Calculated properties

We ran r²SCAN on Ir2Ga2Si [Pbcn, orthorhombic] and found that its rigidity modulus is 89 GPa and its E is 233 GPa.

We ran r²SCAN on V3AlC2 [P63/mmc, hexagonal] and found that its rigidity modulus is 163 GPa and its E is 388 GPa.

When BaNiBi2 [Cmcm, orthorhombic] is calculated with r2SCAN+rVV10, the rigidity modulus is 24.3 GPa, the E is 63.6 GPa, the transverse contraction ratio is 0.31, the calculated density is 8.98 g/cm^3, the bulk modulus B is 54.8 GPa and the universal anisotropy index (5G_V/GR + KV/KR − 6) is 0.13.

When BaLa2Si6 [P6/mmm, hexagonal] is calculated with r²SCAN, the rigidity modulus is 25.4 GPa, the E is 67.9 GPa, the transverse contraction ratio is 0.34, the calculated density is 4.72 g/cm^3, the bulk modulus B is 70.3 GPa and the universal anisotropy index (5G_V/GR + KV/KR − 6) is 5.3.

When YTc4Si2 [Cmmm, orthorhombic] is calculated with r2SCAN+rVV10, the rigidity modulus is 99 GPa and the E is 251 GPa.

When Ba2Sr(CO3)3 [P63mc, hexagonal] is calculated with r²SCAN, the rigidity modulus is 25 GPa and the E is 65 GPa.

As measured, MnAl (τ (L1_0), P4/mmm) has a density of 5.2 g/cm³. When manganese aluminum [Pmma, orthorhombic] is calculated with r²SCAN, the rigidity modulus is 65.7 GPa, the E is 158 GPa, the transverse contraction ratio is 0.20, the calculated density is 4.84 g/cm^3, the bulk modulus B is 88.2 GPa and the universal anisotropy index (5G_V/GR + KV/KR − 6) is 1.1.

We ran r²SCAN on Hf5Si3 [P63/mcm] and found that its rigidity modulus is 96 GPa and its E is 236 GPa.

When NiSb15Si16Te48 [R3, rhombohedral] is calculated with r2SCAN+rVV10, the rigidity modulus is 14 GPa and the E is 35 GPa.

When YCrAl5 [P4/mmm, tetragonal] is calculated with r²SCAN, the rigidity modulus is 63.5 GPa, the E is 151 GPa, the transverse contraction ratio is 0.19, the calculated density is 3.52 g/cm^3, the bulk modulus B is 80.4 GPa and the universal anisotropy index (5G_V/GR + KV/KR − 6) is 0.36.

When MgPt6Bi [P4/mmm, tetragonal] is calculated with r²SCAN, the rigidity modulus is 59.7 GPa, the E is 163 GPa, the transverse contraction ratio is 0.36, the calculated density is 17.8 g/cm^3, the bulk modulus B is 196 GPa and the universal anisotropy index (5G_V/GR + KV/KR − 6) is 0.17.

When CuGeAsS [Pmn21, orthorhombic] is calculated with r²SCAN, the rigidity modulus is 40 GPa and the E is 101 GPa.